We ran DFT (r2SCAN) on Co1 Mn1 V6 (Pm-3, cubic) and found that its unit cell volume is 99.34 Å³, its number of formula units Z is 1 and its volume per atom is 12.42 Å³.
We ran DFT-PBEsol on B4 Rh5 (P63/mmc, hexagonal) and found that its cell volume V is 192.2 Å³, its number of formula units Z is 2 and its volume per atom is 10.68 Å³.
When Ru1 Ta3 W2 (P4/mmm, tetragonal) is calculated with DFT (r2SCAN), the unit cell volume is 98.83 Å³ and the number of formula units Z is 1.
We ran r²SCAN+SOC on Ge1 O8 Ti1 Zr2 (Pmmm, orthorhombic) and found that its cell volume is 137.9 Å³ and its number of atoms in the cell is 12.